DFT results

| formula | space group | method | result |
|---|---|---|---|
| Cd1 N2 Ta1 | I41/amd | optB86b-vdW | volume of the unit cell (16 atoms) 191.7 Å³ |
| N2 Si1 Zn1 | R-3m | PET-OMat-S (machine-learned potential) | volume of the unit cell (hexagonal axes, 12 atoms) 105.5 Å³ |
| thortveitite-type Mg2As2O7 | C2/m | r²SCAN+rVV10 | volume of the unit cell (22 atoms) 257.4 Å³; volume per atom 11.70 Å³ |
| Bi2 O2 Pd2 Te1 | I4mm | r²SCAN+rVV10 | volume of the unit cell 260.4 Å³; number of atoms in the cell 14; volume per atom 18.60 Å³ |
| Cs1 F6 Sb1 | P-31c | DFT-r2SCAN | volume of the unit cell 395.7 Å³; number of atoms in the cell 16; volume per atom 24.73 Å³ |
| Zn4BeS5 | I-4 | DFT-r2SCAN | volume of the unit cell 369.4 Å³; number of atoms in the cell 20 |
| Pd5Ag2Te | I4mm | DFT-PBEsol | volume of the unit cell 256.7 Å³; number of atoms in the cell 16 |
| Cd1 Hg1 Te2 | P3m1 | MACE-MPA-0+D3(BJ) (machine-learned potential) | volume of the unit cell 140.6 Å³; number of formula units Z 1 |
| Cs2NiAs2 | I4/mmm | DFT-r2SCAN | volume of the unit cell (Z = 8) 1500 Å³ |
| ThS | Fm-3m | DFT-PBE | volume of the unit cell (8 atoms) 186.8 Å³ |
| ZrTiSiN | R3m | DFT-r2SCAN | volume of the unit cell (hexagonal axes, 12 atoms) 169.0 Å³; volume per atom 14.08 Å³ |
| Ag1 Co2 Ru2 | I4mm | PET-OMat-S (machine-learned potential) | volume of the unit cell (Z = 2) 133.2 Å³ |
| GdCo3Si2 | Imma | DFT-r2SCAN | volume of the unit cell 322.1 Å³; number of formula units Z 4 |
| Mo1 Na1 O2 | R-3m | DFT-PBE | volume of the unit cell (hexagonal axes) 126.8 Å³; number of formula units Z 3 |
| Hf1 N2 W3 | P4mm | DFT-r2SCAN | volume of the unit cell (6 atoms) 75.43 Å³ |
| Ag2 F6 Sn1 | P-31m | DFT-PBEsol | volume of the unit cell 137.3 Å³; number of atoms in the cell 9 |